## Mn1 N2 Sc1 in P4/mmm, no. 123
DFT-r2SCAN results
cell volume: 41.64 Å³
number of formula units Z: 1
volume per atom: 10.41 Å³

## tin monosulfide in Pnma, no. 62
AM05 results
unit cell volume (8 atoms): 189.3 Å³
volume per atom: 23.66 Å³